Computed values

Calculations on C18H6Ag2N14 in P21/c with r²SCAN+rVV10 yield a hole mass (at 4° from [101]) of 10 m_e and a hole mass (along b) of 14 m_e. With r²SCAN+U, we obtain for PmMo3(BO3)4 in R32 a hole mass (in the ab plane) of 9.3 m_e and a hole mass (along c) of 17 m_e.